Formula  Symmetry  Functional  Result
InGaSe₃  No. 12  r²SCAN+rVV10  energy above hull 81 meV/atom; cohesive energy 3.37 eV/atom; density 5.30 g/cm³
Tl4MgCl6  R-3c  r²SCAN+rVV10  energy above hull 18 meV/atom; cohesive energy 3.22 eV/atom; density 5.59 g/cm³; formation energy with spin-orbit coupling -1.419 eV/atom
Na₂CaGe  No. 59  r2SCAN  energy above hull 69 meV/atom; cohesive energy 2.34 eV/atom; density 2.49 g/cm³
CsKCoCl₄  No. 11  r²SCAN+U+rVV10  energy above hull 9 meV/atom; density 3.01 g/cm³
K₂NaNpBr₆  No. 14  r²SCAN+rVV10  energy above hull 34 meV/atom; cohesive energy 3.61 eV/atom; density 4.11 g/cm³; formation energy with spin-orbit coupling -1.905 eV/atom
Ag5AlF8  I-4  r2SCAN  energy above hull 146 meV/atom; cohesive energy 3.59 eV/atom; density 5.33 g/cm³
Rb2CrCl2F4  I4/mmm  r²SCAN+U  energy above hull 61 meV/atom; density 3.31 g/cm³
Sr2Ni(PO4)2  P21/c  r²SCAN+U  energy above hull 0.0 meV/atom; density 4.04 g/cm³